Calculated properties

Formula; Space group; Functional; Computed band gap [eV]
Ca3Fe2Ga2O10; Pc; r²SCAN+U; 0.62
Ba3FeO5; Pnma; HSE06 hybrid DFT; 1.81